formula	space group	case	functional	result
Cs3RbCr2O8	P-3m1	-	DFT (r2SCAN)	mean Bader atomic volume of cesium 35.9 Å^3; mean Bader atomic volume of rubidium 24.1 Å^3; mean Bader atomic volume of chromium 7.2 Å^3; mean Bader atomic volume of oxygen 18.6 Å^3
Sr3P4	Fdd2	holes	HSE06+SOC	thermoelectric power at 300 K and a carrier density of 1e+18 cm⁻³ 675 uV/K; thermoelectric power at 300 K and a carrier density of 1e+19 cm⁻³ 477 uV/K; thermoelectric power at 300 K and a carrier density of 1e+20 cm⁻³ 283 uV/K; thermoelectric power at 300 K and a carrier density of 1e+21 cm⁻³ 100 uV/K
Rb₂InBr₃	C2/c	-	r²SCAN+rVV10	atomic volume 38.0 Å3/atom
Ba(N₃)Cl	P2₁/m	electron carriers	HSE06+SOC	thermoelectric power at 300 K and a carrier density of 1e+18 cm⁻³ -499 uV/K; thermoelectric power at 300 K and a carrier density of 1e+19 cm⁻³ -303 uV/K; thermoelectric power at 300 K and a carrier density of 1e+20 cm⁻³ -128 uV/K; thermoelectric power at 300 K and a carrier density of 1e+21 cm⁻³ -27 uV/K
Sc₆InSi₂	Immm	-	DFT (r2SCAN)	worst-axis resistivity scaling figure of merit ρ_0 × λ 55.2 ×10⁻¹⁶ Ω m²; transport spin polarization 9 %
Sc3S	Cmcm	-	DFT (r2SCAN)	mean net atomic charge of S from Bader analysis -1.81 e
BaP2	P21/c	-	HSE06+SOC	intrinsic S at T = 600 K (DOS scattering model) -890 uV/K; intrinsic S at T = 900 K (DOS scattering model) -614 uV/K
Ag₂InBS₄	I-4	-	DFT (r2SCAN)	Fröhlich coupling constant α for electrons 0.428; electron-polaron binding energy E_b 15 meV; polaron effective mass m*_p (electron) 0.22 mₑ; hole Fröhlich coupling constant 0.876; stabilisation energy of the hole polaron 30 meV; hole polaron effective mass 0.96 mₑ